Computed values

Mo2P3 (C2/m) by DFT-r2SCAN → occupation n_4d per Mo atom 5.4, centre of gravity of the occupied Mo 4d states with respect to the Fermi energy -3.01 eV, occupation n_3p per P atom 3.4, centre of gravity of the occupied P 3p states with respect to the Fermi energy -3.84 eV
K2Mo3As3 (P-6m2) by r²SCAN+rVV10 → occupation n_4p per As atom 3.9, centre of gravity of the occupied As 4p states with respect to the Fermi energy -2.47 eV
La8Po3O8Se (P4/mmm) by DFT-r2SCAN → occupation n_5d per La atom 1.3, centroid of the occupied La 5d PDOS (E_VBM = 0) -3.63 eV, occupation n_4f per La atom 0.2, centroid of the occupied La 4f PDOS (E_VBM = 0) -2.93 eV, occupation n_6p per Po atom 4.6, centroid of the occupied Po 6p PDOS (E_VBM = 0) -1.62 eV
Cs5TlBr6 (C2/m) by r²SCAN+rVV10 → occupation n_5p per Cs atom 6.0, centroid of the occupied Cs 5p PDOS (E_VBM = 0) -6.80 eV, occupation n_6s per Tl atom 2.0, centroid of the occupied Tl 6s PDOS (E_VBM = 0) -3.22 eV, occupation n_6p per Tl atom 0.8, occupation n_4p per Br atom 5.7
lanthanum(III) selenate (R-3c) by DFT-r2SCAN → occupation n_2p per O atom 4.8, centroid of the occupied O 2p PDOS (E_VBM = 0) -1.72 eV
Ti4Ta2In (C2/m) by DFT-r2SCAN → occupation n_5p per In atom 2.7, centre of gravity of the occupied In 5p states with respect to the Fermi energy -2.77 eV
Ca2AgAu (P21/m) by DFT-r2SCAN → occupation n_4d per Ag atom 9.9, centre of gravity of the occupied Ag 4d states with respect to the Fermi energy -5.19 eV, occupation n_5d per Au atom 9.8, centre of gravity of the occupied Au 5d states with respect to the Fermi energy -4.78 eV
C3H9ClN4O7 (P-1) by r²SCAN+rVV10 → occupation n_2p per N atom 2.3, centroid of the occupied N 2p PDOS (E_VBM = 0) -7.36 eV, occupation n_3p per Cl atom 5.7, centroid of the occupied Cl 3p PDOS (E_VBM = 0) -0.15 eV
KFe2Cl6 (P-1) by r²SCAN+U+rVV10 → occupation n_3p per K atom 6.0, centroid of the occupied K 3p PDOS (E_VBM = 0) -12.22 eV, occupation n_3d per Fe atom 6.0, centroid of the occupied Fe 3d PDOS (E_VBM = 0) -4.85 eV, occupation n_3p per Cl atom 5.6, centroid of the occupied Cl 3p PDOS (E_VBM = 0) -2.50 eV
C8H18S2Te (C2/c) by r²SCAN+rVV10 → occupation n_2p per C atom 3.3, centroid of the occupied C 2p PDOS (E_VBM = 0) -4.85 eV, occupation n_1s per H atom 0.6, centroid of the occupied H 1s PDOS (E_VBM = 0) -4.54 eV, occupation n_5s per Te atom 1.9, centroid of the occupied Te 5s PDOS (E_VBM = 0) -10.11 eV
ScTiIrCu (F-43m) by DFT-r2SCAN → occupation n_3d per Sc atom 2.0, centre of gravity of the occupied Sc 3d states with respect to the Fermi energy -2.81 eV, occupation n_3d per Ti atom 2.9, centre of gravity of the occupied Ti 3d states with respect to the Fermi energy -2.26 eV, occupation n_5d per Ir atom 8.0, centre of gravity of the occupied Ir 5d states with respect to the Fermi energy -3.45 eV
Er(ClO4)3 (P63/m) by DFT-r2SCAN → occupation n_5d per Er atom 1.2, centroid of the occupied Er 5d PDOS (E_VBM = 0) -5.54 eV, occupation n_3p per Cl atom 1.4, centroid of the occupied Cl 3p PDOS (E_VBM = 0) -7.47 eV, occupation n_2p per O atom 4.7, centroid of the occupied O 2p PDOS (E_VBM = 0) -2.85 eV
CsLiFe2Cl8 (C2/m) by r²SCAN+U+rVV10 → occupation n_5p per Cs atom 6.0, centroid of the occupied Cs 5p PDOS (E_VBM = 0) -5.99 eV, occupation n_3d per Fe atom 5.8, centroid of the occupied Fe 3d PDOS (E_VBM = 0) -5.25 eV, occupation n_3p per Cl atom 5.6, centroid of the occupied Cl 3p PDOS (E_VBM = 0) -1.44 eV
Sc8AsP3Se4 (R-3m) by DFT-r2SCAN → occupation n_3d per Sc atom 1.9, centre of gravity of the occupied Sc 3d states with respect to the Fermi energy -3.29 eV, occupation n_4s per As atom 1.6, centre of gravity of the occupied As 4s states with respect to the Fermi energy -11.67 eV, occupation n_4p per As atom 4.1, centre of gravity of the occupied As 4p states with respect to the Fermi energy -3.45 eV
VMnRuGa (F-43m) by DFT-r2SCAN → occupation n_4s per Ga atom 1.2, centre of gravity of the occupied Ga 4s states with respect to the Fermi energy -7.99 eV, occupation n_4p per Ga atom 2.6, centre of gravity of the occupied Ga 4p states with respect to the Fermi energy -3.94 eV
Sc2SeS (R3m) by DFT-r2SCAN → occupation n_3d per Sc atom 2.0, centre of gravity of the occupied Sc 3d states with respect to the Fermi energy -3.30 eV, occupation n_4p per Se atom 4.7, centre of gravity of the occupied Se 4p states with respect to the Fermi energy -4.63 eV, occupation n_3p per S atom 4.7, centre of gravity of the occupied S 3p states with respect to the Fermi energy -5.81 eV
WMoTeSe3 (P3m1) by r²SCAN+rVV10 → occupation n_5p per Te atom 4.0, centroid of the occupied Te 5p PDOS (E_VBM = 0) -3.27 eV, occupation n_4p per Se atom 4.2, centroid of the occupied Se 4p PDOS (E_VBM = 0) -3.93 eV
C4H12N6O3 (P-1) by r²SCAN+rVV10 → occupation n_2p per C atom 2.5, centroid of the occupied C 2p PDOS (E_VBM = 0) -5.43 eV, occupation n_1s per H atom 0.6, centroid of the occupied H 1s PDOS (E_VBM = 0) -6.17 eV, occupation n_2p per O atom 4.5, centroid of the occupied O 2p PDOS (E_VBM = 0) -3.31 eV
ScZnAl2 (Cmcm) by DFT-r2SCAN → occupation n_3d per Sc atom 2.2, centre of gravity of the occupied Sc 3d states with respect to the Fermi energy -1.86 eV, occupation n_3d per Zn atom 9.9, centre of gravity of the occupied Zn 3d states with respect to the Fermi energy -7.56 eV, occupation n_3p per Al atom 2.5, centre of gravity of the occupied Al 3p states with respect to the Fermi energy -3.35 eV
CsHgPaCl6 (P-31c) by r²SCAN+rVV10 → occupation n_5p per Cs atom 6.0, centroid of the occupied Cs 5p PDOS (E_VBM = 0) -7.93 eV, occupation n_5d per Hg atom 10, centroid of the occupied Hg 5d PDOS (E_VBM = 0) -4.04 eV, occupation n_6d per Pa atom 2.5, occupation n_5f per Pa atom 1.6
Sc4CoGa (C2/c) by DFT-r2SCAN → occupation n_4p per Ga atom 2.9, centre of gravity of the occupied Ga 4p states with respect to the Fermi energy -1.76 eV
KCd4V3O12 (Cc) by DFT-r2SCAN → occupation n_2p per O atom 5.0, centroid of the occupied O 2p PDOS (E_VBM = 0) -2.18 eV
K4CuZn3F12 (I4/mmm) by r²SCAN+U → occupation n_2p per F atom 5.8, centroid of the occupied F 2p PDOS (E_VBM = 0) -3.34 eV
Zr4CoGa12 (Im-3m) by DFT-r2SCAN → occupation n_4d per Zr atom 3.2, centre of gravity of the occupied Zr 4d states with respect to the Fermi energy -2.97 eV, occupation n_3d per Co atom 8.1, centre of gravity of the occupied Co 3d states with respect to the Fermi energy -2.04 eV, occupation n_4s per Ga atom 1.0, centre of gravity of the occupied Ga 4s states with respect to the Fermi energy -7.10 eV
C4H10ClF2N (P21/c) by r²SCAN+rVV10 → occupation n_2p per C atom 2.8, centroid of the occupied C 2p PDOS (E_VBM = 0) -5.06 eV, occupation n_1s per H atom 0.6, centroid of the occupied H 1s PDOS (E_VBM = 0) -5.18 eV, occupation n_2p per N atom 3.6, centroid of the occupied N 2p PDOS (E_VBM = 0) -6.94 eV
K2PdICl3 (Amm2) by r²SCAN+rVV10 → occupation n_3p per Cl atom 5.6, centroid of the occupied Cl 3p PDOS (E_VBM = 0) -3.04 eV
K3GdP2S8 (P21) by r²SCAN+rVV10 → occupation n_3p per S atom 4.7, centroid of the occupied S 3p PDOS (E_VBM = 0) -2.22 eV
CaCoSnO4 (Imma) by r²SCAN+U → occupation n_2p per O atom 5.2, centroid of the occupied O 2p PDOS (E_VBM = 0) -2.81 eV
CoTcO4Br (P-1) by r²SCAN+U+rVV10 → occupation n_3d per Co atom 7.2, centroid of the occupied Co 3d PDOS (E_VBM = 0) -3.37 eV, occupation n_4d per Tc atom 4.2, centroid of the occupied Tc 4d PDOS (E_VBM = 0) -6.32 eV, occupation n_2p per O atom 4.7, centroid of the occupied O 2p PDOS (E_VBM = 0) -4.17 eV
FrPaS3 (Pm-3m) by r²SCAN+rVV10 → occupation n_6d per Pa atom 2.8, occupation n_5f per Pa atom 1.7, centroid of the occupied Pa 5f PDOS (E_VBM = 0) -1.50 eV, occupation n_3p per S atom 4.5, centroid of the occupied S 3p PDOS (E_VBM = 0) -1.83 eV
NaPbCrF6 (P-31c) by r²SCAN+U → occupation n_6s per Pb atom 1.9, centroid of the occupied Pb 6s PDOS (E_VBM = 0) -5.20 eV, occupation n_6p per Pb atom 0.6, centroid of the occupied Pb 6p PDOS (E_VBM = 0) -4.45 eV, occupation n_3d per Cr atom 3.9, centroid of the occupied Cr 3d PDOS (E_VBM = 0) -2.14 eV
CeMoO4Cl (P21/c) by r²SCAN+U → occupation n_5d per Ce atom 1.1, centroid of the occupied Ce 5d PDOS (E_VBM = 0) -4.66 eV, occupation n_4f per Ce atom 1.2, centroid of the occupied Ce 4f PDOS (E_VBM = 0) -0.27 eV, occupation n_4d per Mo atom 3.3, centroid of the occupied Mo 4d PDOS (E_VBM = 0) -6.14 eV